DFT results

According to r2SCAN+U, with HSE06's ε∞, Cu$_2$NiTiO$_4$ (space group C2/m, #12) has a static relative permittivity of 26. According to DFT-HSE06, Pb$_4$Se$_3$Te (space group Cmmm, #65) has a calculated VBM–CBM gap of 0.5 eV. According to DFT-HSE06, HfSn$_2$O$_6$ (space group P4$_2$/mnm, #136) (temperature: 300) has a phonon thermal conductivity along c at 300 K from Boltzmann transport calculations with the HSE06 hybrid functional of 28.56 W m-1 K-1. At the r2SCAN+rVV10 level, Rh3SeI7 (space group P3m1) shows a principal EFG component V$_{zz}$ at the Rh site of -1.09 ×10²¹ V/m², a Rh quadrupolar asymmetry parameter η$_Q$ of 0.82, a principal EFG component V$_{zz}$ at the Se site of -8.97 ×10²¹ V/m² and a Se quadrupolar asymmetry parameter η$_Q$ of 0.00. At the DFT-r2SCAN level, Zr$_2$Ta$_3$Ru (space group P6$_3$/mmc, #194) shows a L* value of 82, a CIELAB red-green coordinate a* of 0.00, a CIE b* of 9 and a CIELAB chroma of 9. According to DFT-r2SCAN, KNa$_3$MoO$_5$ (space group C2/m, #12) has a K 3p orbital occupancy per atom of 6.0, a K 3p-band center vs. VBM (occupied states) of -11.88 eV, a Mo 4d orbital occupancy per atom of 3.4, a Mo 4d-band center vs. VBM (occupied states) of -3.82 eV, an O 2p orbital occupancy per atom of 5.0 and an O 2p-band center vs. VBM (occupied states) of -1.76 eV. According to DFT-r2SCAN, Pd$_4$Pt$_{15}$Ag (space group P4/mmm, #123) has a ħω_p (intraband, unscreened) of 5.97 eV, a minimum principal-axis bare plasma energy ħω_p,min of 5.47 eV, a plasmonic quality factor −ε$_1$/ε$_2$ at 633 nm of 1.1, a fraction of incident sunlight absorbed by an opaque specimen of 20 %, a visible light transmittance of a 10 nm film of 19 % and a spectral extent of optical hyperbolicity of 0.00 eV. According to DFT-PBEsol, Sc$_6$ZnHgN$_2$ (space group R32, #155) has a formation energy per atom of -1.1 eV/atom.